Formula & Symmetry & Case & Functional & Os IS (vs. 189Ir source) [mm/s] \\
\hline
cubic Os$_{4}$Sm$_{3}$Ge$_{13}$ & Pm$\bar{3}$n & Mössbauer hyperfine parameters of 189Os & r2SCAN & 0.37 \\
trigonal OsCoSrO$_{6}$ & P312 & Mössbauer hyperfine parameters of 189Os & r2SCAN & -1.68 \\
tetragonal OsSmSi$_{3}$ & I4mm & Mössbauer hyperfine parameters of 189Os & r2SCAN & -0.54 \\